{"formula": "orthorhombic La3Pd2Al9", "sg": "Immm, orthorhombic", "xc": "r²SCAN", "shear modulus [GPa]": 51.7, "Young's modulus [GPa]": 128, "Poisson ratio": 0.23, "density [g/cm³]": 5.07, "hydrostatic bulk modulus [GPa]": 77.5, "universal anisotropy index": 0.77}
{"formula": "Ni2MnF6", "sg": "P-31m", "xc": "r2SCAN+U", "shear modulus [GPa]": 39.0, "Young's modulus [GPa]": 104, "Poisson ratio": 0.33, "density [g/cm³]": 4.53, "hydrostatic bulk modulus [GPa]": 100, "universal anisotropy index": 0.56}
{"formula": "tetragonal Hf5Zn3", "sg": "P4/mmm, tetragonal", "xc": "r²SCAN", "shear modulus [GPa]": 58.8, "Young's modulus [GPa]": 152, "Poisson ratio": 0.29, "density [g/cm³]": 11.9, "hydrostatic bulk modulus [GPa]": 120, "universal anisotropy index": 1.7}
{"formula": "rhombohedral NiAl3O6", "sg": "R3, rhombohedral", "xc": "r²SCAN", "shear modulus [GPa]": 134, "Young's modulus [GPa]": 340}
{"formula": "monoclinic La2CoPdO6", "sg": "P2_1/c, monoclinic", "xc": "r2SCAN+U", "shear modulus [GPa]": 58.7, "Young's modulus [GPa]": 157, "Poisson ratio": 0.34, "density [g/cm³]": 7.19, "hydrostatic bulk modulus [GPa]": 160, "universal anisotropy index": 0.27}
{"formula": "tetragonal TaMo4", "sg": "I4/m, tetragonal", "xc": "r²SCAN", "shear modulus [GPa]": 118, "Young's modulus [GPa]": 308}
{"formula": "Sc3Ga3Al", "sg": "C2/m", "xc": "r²SCAN", "shear modulus [GPa]": 54.2, "Young's modulus [GPa]": 135, "Poisson ratio": 0.24, "density [g/cm³]": 4.60, "hydrostatic bulk modulus [GPa]": 86.5, "universal anisotropy index": 0.24}
{"formula": "Zr2RuPdSb2", "sg": "I-42d", "xc": "r²SCAN", "shear modulus [GPa]": 63.7, "Young's modulus [GPa]": 166, "Poisson ratio": 0.30, "density [g/cm³]": 8.29, "hydrostatic bulk modulus [GPa]": 140, "universal anisotropy index": 0.02}